Simulation summary

| Compound | Space group | Theory | Cell volume V (Z = 1) [Å³] |
|---|---|---|---|
| Mo$_{12}$P$_7$ | P-6 | r2SCAN | 270.8 |